Simulation summary

* VZrC<sub>2</sub> in P-6m2, hexagonal, cell parameters taken from VTaC<sub>2</sub>: GGA-PBEsol ρ<sub>ph</sub>(300 K) in the ab plane 37.71 micro-ohm cm, ρ<sub>ph</sub>(300 K) along c 6.889 micro-ohm cm, λ 0.285, mean free path of electrons at 300 K 10.58 nm